{"formula": "Hf3Ni2CuAl3", "sg": "P-62m", "xc": "r2SCAN meta-GGA", "colour CIELAB (L*)": 81, "colour CIELAB (a*)": 0.00, "colour CIELAB (b*)": -1, "colour CIELAB (C*)": 1}
{"formula": "Zr3Ti2TaN6", "sg": "C2/m", "xc": "r2SCAN meta-GGA", "colour CIELAB (L*)": 93, "colour CIELAB (a*)": -2, "colour CIELAB (b*)": 12, "colour CIELAB (C*)": 13}
{"formula": "Cu4In", "sg": "Imma", "xc": "r2SCAN meta-GGA", "colour CIELAB (L*)": 83, "colour CIELAB (a*)": 3, "colour CIELAB (b*)": 10, "colour CIELAB (C*)": 10}
{"formula": "Zr6MoZn", "sg": "I4/mmm", "xc": "r2SCAN meta-GGA", "colour CIELAB (L*)": 81, "colour CIELAB (a*)": 1, "colour CIELAB (b*)": 4, "colour CIELAB (C*)": 4}
{"formula": "CsCl-type SmTl", "xc": "r2SCAN meta-GGA", "colour CIELAB (L*)": 83, "colour CIELAB (a*)": -1, "colour CIELAB (b*)": 2, "colour CIELAB (C*)": 2}
{"formula": "Ag3Au4Ga", "sg": "Immm", "xc": "r2SCAN meta-GGA", "colour CIELAB (L*)": 90, "colour CIELAB (a*)": 0.00, "colour CIELAB (b*)": 15, "colour CIELAB (C*)": 15}
{"formula": "Sr2Ir3AuSn4", "sg": "P-4m2", "xc": "r2SCAN meta-GGA", "colour CIELAB (L*)": 79, "colour CIELAB (a*)": -2, "colour CIELAB (b*)": 6, "colour CIELAB (C*)": 6}
{"formula": "IrCu3", "sg": "P4/nmm", "xc": "r2SCAN meta-GGA", "colour CIELAB (L*)": 86, "colour CIELAB (a*)": 0.00, "colour CIELAB (b*)": 2, "colour CIELAB (C*)": 2}
{"formula": "CaZr4N5", "sg": "Immm", "xc": "r2SCAN meta-GGA", "colour CIELAB (L*)": 83, "colour CIELAB (a*)": 1, "colour CIELAB (b*)": 73, "colour CIELAB (C*)": 73}
{"formula": "Sr2ScRh4Sb3", "sg": "P-4m2", "xc": "r2SCAN meta-GGA", "colour CIELAB (L*)": 72, "colour CIELAB (a*)": 2, "colour CIELAB (b*)": -1, "colour CIELAB (C*)": 2}
{"formula": "HfRh5In4", "sg": "P4/mmm", "xc": "r2SCAN meta-GGA", "colour CIELAB (L*)": 73, "colour CIELAB (a*)": 0.00, "colour CIELAB (b*)": 4, "colour CIELAB (C*)": 4}
{"formula": "Fe3Ru", "sg": "P4/mmm", "xc": "r2SCAN meta-GGA", "colour CIELAB (L*)": 80, "colour CIELAB (a*)": 1, "colour CIELAB (b*)": 1, "colour CIELAB (C*)": 2}